Compound & Space group & Method & Calculated least direct gap [eV] \\
\hline
CrMoO₄F & P4/nmm & HSE06 & 3.96 \\